DFT results

When SrPdGa (space group P-62m) is calculated with PET-OMat-S (machine-learned potential), the C44 is 32.33 GPa, the Poisson's ratio (Hill) is 0.394, the longitudinal sound velocity v_l (polycrystalline) is 3.352 km s⁻¹, the transverse wave speed c_T in a polycrystalline solid is 1.400 km s⁻¹ and the Debye characteristic temperature from elastic data is 166.0 K.
When O3 Sn1 Zn1 (space group No. 155) is calculated with PET-OMAD-S (machine-learned potential), the C44 is 50.25 GPa, the Poisson's ratio (Hill) is 0.351, the longitudinal sound velocity v_l (polycrystalline) is 5.935 km s⁻¹, the transverse wave speed c_T in a polycrystalline solid is 2.841 km s⁻¹ and the Debye characteristic temperature from elastic data is 422.6 K.
When Cd1 K1 Rb1 Te1 (space group No. 216) is calculated with PBEsol, the C44 is 12.50 GPa, the Poisson's ratio (Hill) is 0.258, the longitudinal sound velocity v_l (polycrystalline) is 2.594 km s⁻¹, the transverse wave speed c_T in a polycrystalline solid is 1.482 km s⁻¹ and the Debye characteristic temperature from elastic data is 147.7 K.
We ran PBEsol on In2 S1 Sn1 (space group No. 122) and found that its C44 is 22.94 GPa, its Poisson's ratio (Hill) is 0.332, its longitudinal sound velocity v_l (polycrystalline) is 3.511 km s⁻¹, its transverse wave speed c_T in a polycrystalline solid is 1.761 km s⁻¹ and its Debye characteristic temperature from elastic data is 188.1 K.
When Hf1 N3 Ta1 W1 (space group No. 156) is calculated with PET-OMAD-S (machine-learned potential), the C44 is 187.3 GPa, the Poisson's ratio (Hill) is 0.356, the longitudinal sound velocity v_l (polycrystalline) is 5.566 km s⁻¹, the transverse wave speed c_T in a polycrystalline solid is 2.631 km s⁻¹ and the Debye characteristic temperature from elastic data is 401.9 K.
When Ag2 Ga1 Rh1 (space group No. 123) is calculated with PET-MAD-S 1.6 (machine-learned potential), the C44 is 61.23 GPa, the Poisson's ratio (Hill) is 0.323, the longitudinal sound velocity v_l (polycrystalline) is 4.344 km s⁻¹, the transverse wave speed c_T in a polycrystalline solid is 2.219 km s⁻¹ and the Debye characteristic temperature from elastic data is 296.6 K.
When InAlPBi (space group P-4m2) is calculated with SG4, the C44 is 25.09 GPa, the Poisson's ratio (Hill) is 0.331, the longitudinal sound velocity v_l (polycrystalline) is 3.793 km s⁻¹, the transverse wave speed c_T in a polycrystalline solid is 1.906 km s⁻¹ and the Debye characteristic temperature from elastic data is 209.5 K.
When Ca1 F2 (space group No. 136) is calculated with PBE0, the C44 is 26.63 GPa and the Poisson's ratio (Hill) is 0.335. As measured, Ca1 F2 (cubic, Fm-3m) has a Poisson's ratio of 0.29 (polycrystal, 293 K).
When body-centered cubic Li is calculated with optB88-vdW (remark: from a calculation that gave no moduli), the C44 is 11.1 GPa and the C66 is 11.1 GPa. When it is measured, the C44 is 8.8 GPa (300 K).
We ran MACE-MPA-0+D3(BJ) (machine-learned potential) on AgAlTe2 (space group P3m1) and found that its C44 is 3.74 GPa, its Poisson's ratio (Hill) is 0.429, its longitudinal sound velocity v_l (polycrystalline) is 3.294 km s⁻¹, its transverse wave speed c_T in a polycrystalline solid is 1.164 km s⁻¹ and its Debye characteristic temperature from elastic data is 132.4 K.
We ran PET-OMat-S (machine-learned potential) on Al6 As1 N5 (space group No. 157) and found that its C44 is 88.15 GPa, its Poisson's ratio (Hill) is 0.253, its longitudinal sound velocity v_l (polycrystalline) is 8.905 km s⁻¹, its transverse wave speed c_T in a polycrystalline solid is 5.118 km s⁻¹ and its Debye characteristic temperature from elastic data is 735.5 K.
We ran PET-OMat-S (machine-learned potential) on Ge3 N8 Si3 (space group No. 146) and found that its C44 is 108.6 GPa, its Poisson's ratio (Hill) is 0.263, its calculated Vickers hardness (empirical relation) is 18.44 GPa, its longitudinal sound velocity v_l (polycrystalline) is 9.088 km s⁻¹, its transverse wave speed c_T in a polycrystalline solid is 5.152 km s⁻¹ and its Debye characteristic temperature from elastic data is 774.5 K.